Computed values

Pb2MnO4 in P42/mbc
functional: r2SCAN
net moment: 0.00 μB/formula unit

CaV(PO4)2 in C2/m
functional: r2SCAN+U
net moment: 0.00 μB/formula unit

Ba(OH)₂·H₂O in Cm
functional: r2SCAN+rVV10
net moment: 0.00 μB/formula unit

Li4Ni2OF7 in Cm
functional: r2SCAN+U
net moment: 0.00 μB/formula unit